DFT results

## hexagonal SrPdAl$_{9}$ (P6$_{3}$/mmc, #194)
r²SCAN results
remark: metallic, and in good metals electrons carry most of the heat
bulk over shear modulus: 2.18
longitudinal sound speed: 5.97 km/s
transverse sound speed: 3.19 km/s
mean sound speed: 3.56 km/s
Debye temperature: 399 K
minimum lattice thermal conductivity: 0.97 W/(m K)

## tetragonal Fe$_{7}$Si (I4/mmm, #139)
r²SCAN results
remark: metallic, and in good metals electrons carry most of the heat
bulk over shear modulus: 2.35
longitudinal sound speed: 5.99 km/s
transverse sound speed: 3.12 km/s
mean sound speed: 3.49 km/s
Debye temperature: 460 K
minimum lattice thermal conductivity: 1.3 W/(m K)

## orthorhombic ScZrRu (Cmcm, #63)
r²SCAN results
remark: metallic, and in good metals electrons carry most of the heat
bulk over shear modulus: 1.89
longitudinal sound speed: 5.28 km/s
transverse sound speed: 2.95 km/s
mean sound speed: 3.28 km/s
Debye temperature: 365 K
minimum lattice thermal conductivity: 0.87 W/(m K)

## rhombohedral Ca$_{13}$Y$_{6}$F$_{43}$ (R3, #146)
r²SCAN results
bulk over shear modulus: 2.25
longitudinal sound speed: 6.08 km/s
transverse sound speed: 3.22 km/s
mean sound speed: 3.59 km/s
Debye temperature: 458 K
minimum lattice thermal conductivity: 1.3 W/(m K)

## Sr2FeTiO6 (P4/mmm)
r2SCAN+U results
bulk over shear modulus: 1.59
longitudinal sound speed: 7.79 km/s
transverse sound speed: 4.55 km/s
mean sound speed: 5.05 km/s
Debye temperature: 662 K
minimum lattice thermal conductivity: 1.8 W/(m K)

## monoclinic C$_{4}$H$_{12}$N$_{4}$O$_{6}$ (C2/c, #15)
r2SCAN+rVV10 results
bulk over shear modulus: 2.80
longitudinal sound speed: 4.04 km/s
transverse sound speed: 1.99 km/s
mean sound speed: 2.23 km/s
Debye temperature: 329 K
minimum lattice thermal conductivity: 1.1 W/(m K)

## orthorhombic MnFeAlB$_{2}$ (Amm2, #38)
r²SCAN results
remark: metallic, and in good metals electrons carry most of the heat
bulk over shear modulus: 1.30
longitudinal sound speed: 8.25 km/s
transverse sound speed: 5.08 km/s
mean sound speed: 5.60 km/s
Debye temperature: 797 K
minimum lattice thermal conductivity: 2.3 W/(m K)

## trigonal La$_{6}$FeSn$_{2}$S$_{14}$ (P3, #143)
r²SCAN results
bulk over shear modulus: 2.55
longitudinal sound speed: 4.37 km/s
transverse sound speed: 2.22 km/s
mean sound speed: 2.49 km/s
Debye temperature: 255 K
minimum lattice thermal conductivity: 0.58 W/(m K)